According to DFT (r2SCAN), Mg3Au4 (R-3) has a N_5d(EF) of Au in states/(eV·Au atom) of 0.046.
At the DFT (r2SCAN) level, GaMg2Pt3 (R-3m) shows a lightness in the CIE L*a*b* color space of 82, a redness (a*) of -2, a b* of 5 and a CIELAB chroma of 5.
At the BLYP level, Lu3IrO (R-3c) shows an electronic DOS in a window of about ±0.2 eV centered on the Fermi energy of 0.845 states/eV per atom.
At the r2SCAN+rVV10 level, H14NaO24P8Sc3 (P-1) shows a V/N of 11 Å³/atom.
At the RPBE level, the (0001) surface of Sm2Os3Zn (P63/mmc) shows an adsorption energy of intact N2 (RPBE) of -0.40 eV.
According to DFT (r2SCAN), B2GdOs (Pnma) has a worst-axis resistivity scaling figure of merit ρ0 × λ of 37.3 ×10⁻¹⁶ Ω m² and a spin polarization of the current of -17 %.
According to r2SCAN+rVV10, Cl4GdRb (P-1) has a V/N of 28 Å³/atom.
According to r2SCAN+rVV10, Ba3Cd2Cu2Sb4 (P-3m1) has an energy above the ground-state hull of 31 meV atom⁻¹, a cohesive energy per atom of 3.37 eV atom⁻¹, a calculated density of 6.26 g/cc and a ΔEf with SOC of -0.759 eV atom⁻¹.